Calculated properties

beryllium zinc sulfide BeZn2S3 (P3m1) by r²SCAN → conventional cell volume 107.1 Å³, number of formula units Z 1
potassium bismuth zirconium oxide KBiZr2O6 (P4mm) by PBEsol → conventional cell volume 144.3 Å³, number of formula units Z 1